Computed values

[r2SCAN+U+rVV10] CoMn2O6 [C2/m]: mean electron mass = 1.10 electron masses